{"formula": "Pa-3 MgSe2(100) on Fm-3m NaBr(100), fit 2", "xc": "r²SCAN+rVV10", "work of interfacial separation [J/m²]": 0.188, "shortest film–substrate distance [Å]": 2.92, "interface dipole [eV]": 0.355}
{"formula": "C2/m Ga2O3(100) on R-3m CuRhO2(01-12)", "xc": "r²SCAN+rVV10", "work of interfacial separation [J/m²]": 2.18, "shortest film–substrate distance [Å]": 1.95, "interface dipole [eV]": -0.0424}
{"formula": "FeB(110)/PbS(100) interface", "xc": "r²SCAN+rVV10", "remark": "this method failed a lab check: work of separation", "work of interfacial separation [J/m²]": 1.22}
{"formula": "NdOCl(001)/Si(100) interface", "xc": "r²SCAN+rVV10", "work of interfacial separation [J/m²]": 0.347, "shortest film–substrate distance [Å]": 3.56, "interface dipole [eV]": 0.355}
{"formula": "SnTe(100)/SrNiF6(11-20) interface", "xc": "r²SCAN+rVV10", "work of interfacial separation [J/m²]": 1.49, "shortest film–substrate distance [Å]": 1.97, "interface dipole [eV]": -2.97}
{"formula": "Rh(111) in contact with Li2O(111)", "xc": "r²SCAN+rVV10", "remark": "this method failed a lab check: a work of adhesion's change between two substrates", "work of separation (WoS) [J/m²]": 0.77, "work of adhesion (lesser of the work of separation and twice the metal surface energy) [J/m²]": 0.77, "Young's contact angle [deg]": 135}
{"formula": "Sr2Ta2O7(010)/BaSrTi2O6(100) [perovskite (110)] interface", "xc": "r²SCAN+rVV10", "work of interfacial separation [J/m²]": 0.95, "shortest film–substrate distance [Å]": 2.40, "interface dipole [eV]": -0.85}
{"formula": "TbAs(100)/LiNbO2(0001) interface", "xc": "r²SCAN+rVV10", "remark": "this method failed a lab check: work of separation", "work of interfacial separation [J/m²]": 0.86}
{"formula": "BaTiF6(01-12)/Al2TiO5(010) interface", "xc": "r²SCAN+rVV10", "work of interfacial separation [J/m²]": 0.768, "shortest film–substrate distance [Å]": 1.87, "interface dipole [eV]": -1.41}
{"formula": "C2/c Li3TaO4(010) on P4mm BaTiO3(100)", "xc": "r²SCAN+rVV10", "work of interfacial separation [J/m²]": 1.96, "shortest film–substrate distance [Å]": 1.98, "interface dipole [eV]": -0.408}
{"formula": "Fm-3m YSb(100) on Fm-3m HoTe(100)", "xc": "r²SCAN+rVV10", "work of interfacial separation [J/m²]": 1.28, "shortest film–substrate distance [Å]": 3.07, "junction contact potential [eV]": 0.737}
{"formula": "BaS(100)/MgO(100) interface", "xc": "r²SCAN+rVV10", "work of interfacial separation [J/m²]": 0.457, "shortest film–substrate distance [Å]": 2.85, "interface dipole [eV]": -0.183}